Calculated properties

compound  space group  case  theory  remark  result
MgZnO2  Pmc21  electrons  HSE06 + spin-orbit coupling  -  highest power factor normalised by the relaxation time at room temperature 2.3 ×10¹⁰ W/(m K² s); highest power factor normalised by the relaxation time at 600 K 6.5 ×10¹⁰ W/(m K² s); highest power factor normalised by the relaxation time at 900 K 12 ×10¹⁰ W/(m K² s)
HfO2  Pca21  electrons  r2SCAN + spin-orbit coupling  -  highest power factor normalised by the relaxation time at room temperature 17 ×10¹⁰ W/(m K² s); highest power factor normalised by the relaxation time at 600 K 39 ×10¹⁰ W/(m K² s); highest power factor normalised by the relaxation time at 900 K 53 ×10¹⁰ W/(m K² s)
antiperovskite Ca<sub>3</sub>OSn  -  hole-type charge carriers  HSE06 + spin-orbit coupling  -  peak thermoelectric power factor per relaxation time at room temperature for a thermopower magnitude of 100 μV/K or more 2.9 ×10¹⁰ W/(m K² s); peak thermoelectric power factor per relaxation time at 600 K for a thermopower magnitude of 100 μV/K or more 9.6 ×10¹⁰ W/(m K² s); peak thermoelectric power factor per relaxation time at 900 K for a thermopower magnitude of 100 μV/K or more 24 ×10¹⁰ W/(m K² s)
monoclinic Hf<sub>3</sub>N<sub>2</sub>O<sub>3</sub>  Cm, no. 8  hole-type charge carriers  HSE06 + spin-orbit coupling  -  highest power factor normalised by the relaxation time at room temperature 16 ×10¹⁰ W/(m K² s); highest power factor normalised by the relaxation time at 600 K 31 ×10¹⁰ W/(m K² s); highest power factor normalised by the relaxation time at 900 K 41 ×10¹⁰ W/(m K² s)
tetragonal zinc hafnium nitride (ZnHfN<sub>2</sub>)  I4<sub>1</sub>/amd, no. 141  n-type carriers  r2SCAN + spin-orbit coupling  -  highest power factor normalised by the relaxation time at room temperature 5.9 ×10¹⁰ W/(m K² s); highest power factor normalised by the relaxation time at 600 K 16 ×10¹⁰ W/(m K² s); highest power factor normalised by the relaxation time at 900 K 29 ×10¹⁰ W/(m K² s)
orthorhombic barium yttrium copper selenide (BaYCuSe<sub>3</sub>)  Cmcm, no. 63  hole-type charge carriers  r2SCAN + spin-orbit coupling  The undoped crystal's own electrons and holes change the coefficient by 10 μV/K or more up to 10¹⁸ per cm³ at 900 K, and the second set's often at heavier doping and lower temperature too. Those values hang on the gap, and on giving electrons and holes the same relaxation time. r2SCAN usually makes a gap too narrow. HSE06 gives these bands a gap of 1.68 eV  peak thermoelectric power factor per relaxation time at room temperature for a thermopower magnitude of 100 μV/K or more 4.8 ×10¹⁰ W/(m K² s)
K2HgO2  I4/mmm  electrons  HSE06 + spin-orbit coupling  -  highest power factor normalised by the relaxation time at room temperature 19 ×10¹⁰ W/(m K² s); highest power factor normalised by the relaxation time at 600 K 36 ×10¹⁰ W/(m K² s); highest power factor normalised by the relaxation time at 900 K 52 ×10¹⁰ W/(m K² s)
orthorhombic magnesium zinc oxide (MgZn<sub>2</sub>O<sub>3</sub>)  Imm2, no. 44  n-type carriers  r2SCAN + spin-orbit coupling  -  highest power factor normalised by the relaxation time at room temperature 2.1 ×10¹⁰ W/(m K² s); highest power factor normalised by the relaxation time at 600 K 5.9 ×10¹⁰ W/(m K² s); highest power factor normalised by the relaxation time at 900 K 11 ×10¹⁰ W/(m K² s)